First-principles data

TiCrMg2N4 (P2/m) by r2SCAN -> energy above hull (E_hull) 24 meV atom⁻¹, cohesive energy of the solid 5.04 eV atom⁻¹, electronic density of states at the Fermi level N(EF) 0.16 per eV per atom, unrenormalized Sommerfeld coefficient γ0 2.96 mJ/(mol K²), density ρ 4.48 g/cm^3